DFT (r2SCAN) run on V12Ni in R-3m finished: theoretical E_gap = 0.00 eV
DFT (r2SCAN) run on cubic Ti3AlN in Pm-3m finished: theoretical E_gap = 0.00 eV
DFT (r2SCAN) run on tetragonal Fe6Ga2C in P4/mmm finished: theoretical E_gap = 0.00 eV
hybrid DFT (HSE06) run on monoclinic TaNbN in P21/m, (001) face, 10.8 Å thick layer finished: theoretical E_gap = 0.00 eV
hybrid DFT (HSE06) run on tetragonal Mg2ZnN2 in I4/mmm finished: theoretical E_gap = 1.31 eV
hybrid DFT (HSE06) run on trigonal Sr3Cu2Zn2Bi4 in P-3m1 finished: theoretical E_gap = 0.00 eV
AM05 run on tetragonal TiNiCo2 in P4/mmm finished: theoretical E_gap = 0.00 eV
r2SCAN+rVV10 run on orthorhombic CoRhBi in Cmcm finished: theoretical E_gap = 0.00 eV
DSH run on rhombohedral Na2LiWO3F3 in R3 finished: theoretical E_gap = 8.43 eV
hybrid DFT (HSE06) run on Li2Ta4O11 in R-3c finished: theoretical E_gap = 5.02 eV
DFT (r2SCAN) run on EuCo4P3 in P4/mmm, -1% biaxial strain in the (001) plane finished: theoretical E_gap = 0.00 eV
HSE06+D3 run on C5H5NO in P41212, at 4 GPa finished: theoretical E_gap = 4.25 eV
HISS run on cubic Y2CuAl in Fm-3m finished: theoretical E_gap = 0.00 eV
hybrid DFT (HSE06) run on monoclinic Cs3Mo2O8H in C2/m finished: theoretical E_gap = 5.82 eV
PBEsol0 run on wurtzite CdS, -1% [1-100] uniaxial strain finished: theoretical E_gap = 2.44 eV; vs experiment: unstrained CdS (P63mc): band gap 2.5 eV (298 K)
DD-r2SCANH run on LaSeCl in Pmmn, on the lattice of YSeCl finished: theoretical E_gap = 3.21 eV
HISS run on trigonal VZr4S6Se4 in P3m1 finished: theoretical E_gap = 0.00 eV
hybrid DFT (HSE06) run on Rb2NaAgSe2 in Ibam finished: theoretical E_gap = 2.14 eV
r2SCAN+rVV10 run on rhombohedral CeInTe2 in R-3m finished: theoretical E_gap = 0.53 eV
MS1 run on triclinic KCN6O2 in P-1 finished: theoretical E_gap = 3.48 eV
hybrid DFT (HSE06) run on orthorhombic SrFeN in Cmcm finished: theoretical E_gap = 0.73 eV
hybrid DFT (HSE06) run on Mg2Y3Tl in P-3m1 finished: theoretical E_gap = 0.00 eV
DFT (r2SCAN) run on hexagonal V4GePN2 in P-6m2 finished: theoretical E_gap = 0.00 eV
hybrid DFT (HSE06) run on triclinic Ca2CrP3 in P-1, -3% biaxial strain in (001), no Poisson relaxation finished: theoretical E_gap = 0.00 eV